compound, symmetry, theory, result
NaO2Br, C2/c, DFT (r2SCAN), cell volume V 245.9 Å³; number of formula units Z 4; volume per atom 15.37 Å³
Ga3PAs2, P3m1, DFT (PBE), cell volume V 136.4 Å³; number of atoms in the cell 6
ZrRuGe, Pnma, PET-OMat-S (machine-learned potential), cell volume V 204.6 Å³; number of atoms in the cell 12
TiSnGe4Si2O16, "Pmm2, orthorhombic", DFT (r2SCAN), cell volume V 226.4 Å³; number of formula units Z 1
Sc5AlGaN7, "R3m, rhombohedral", PET-OMat-S (machine-learned potential), "cell volume V (hexagonal axes, 42 atoms) 455.6 Å³"
InSb3Te6, "Pm, monoclinic", PET-OMAD-S+D3(BJ) (machine-learned potential), cell volume V 291.9 Å³; number of formula units Z 1; volume per atom 29.19 Å³
Y2RuGa6, "P-3m1, trigonal", DFT (r2SCAN), cell volume V 163.6 Å³; number of atoms in the cell 9
AuInSn, "P4_2/mmc, tetragonal", PET-OMAD-S (machine-learned potential), cell volume V 144.1 Å³; number of formula units Z 2